{"formula": "amorphous Si0.8Be0.2O1.8 on 4H-SiC", "xc": "r²SCAN with hybrid band edges", "remark": "a learned potential made the glass", "hole tunneling barrier [eV]": 3.393}
{"formula": "Ni3Al/a-SiO2 gate stack", "xc": "r²SCAN with HSE06 band edges", "remark": "a learned potential made the glass; doubtful", "hole Schottky barrier [eV]": 4.858}
{"formula": "crystalline Ta3TiN4/a-HfO2 gate stack, with 7 interfacial O atoms per nm²", "xc": "r²SCAN with HSE06 band edges", "remark": "a learned potential made the glass; doubtful", "hole Schottky barrier [eV]": 3.115}
{"formula": "1L-BiOI in contact with RuO2 (110)", "xc": "r²SCAN+rVV10 with HSE06 band edges", "remark": "this method failed a lab check: a barrier's change between two contacts, against spectra", "hole Schottky barrier [eV]": 1.77}
{"formula": "amorphous Hf0.9Nb0.1O2.05 on GaN", "xc": "r²SCAN with hybrid band edges", "remark": "a learned potential made the glass", "hole tunneling barrier [eV]": 0.975}
{"formula": "1L-WS2/a-B2O3 interface", "xc": "r²SCAN with hybrid band edges", "remark": "a learned potential made the glass; this method failed its lab check", "hole tunneling barrier [eV]": 4.646}
{"formula": "largely disordered MgZr on amorphous HfO2 with 4.5 O/nm² between them", "xc": "r²SCAN with HSE06 band edges", "remark": "a learned potential made the glass; doubtful", "hole Schottky barrier [eV]": 4.50}
{"formula": "Zr2InN (0001) (P63/mmc)/Bi2Se3 (0001) (R-3m) Schottky contact", "xc": "r²SCAN+rVV10 with HSE06 band edges", "remark": "this method failed a lab check: a barrier's change between two metals on one substrate", "hole Schottky barrier [eV]": 0.64}
{"formula": "BaMoO3 (100) (Pm-3m)/Ba2ZnO3 (001) (C2/c) Schottky contact", "xc": "r²SCAN+rVV10 with HSE06 band edges", "remark": "this method failed a lab check: a barrier's change between two metals on one substrate", "hole Schottky barrier [eV]": 3.92}
{"formula": "crystalline Ta3Ir/a-Al2O3 gate stack, with 4.5 interfacial O atoms per nm²", "xc": "r²SCAN with HSE06 band edges", "remark": "a learned potential made the glass; doubtful", "hole Schottky barrier [eV]": 4.017}
{"formula": "GaN/a-Dy0.7Hf0.3O1.2N0.3 interface", "xc": "r²SCAN with hybrid band edges", "remark": "a learned potential made the glass; 4f levels left out", "hole tunneling barrier [eV]": -0.108}
{"formula": "GaN/a-Ta0.7Ca0.3O1.49N0.37 interface", "xc": "r²SCAN with hybrid band edges", "remark": "a learned potential made the glass", "hole tunneling barrier [eV]": 0.48}